Within r2SCAN, Ho5Tl3 in I4/mcm is found to have a cell volume of 902.4 Å³ and a number of atoms in the cell of 32.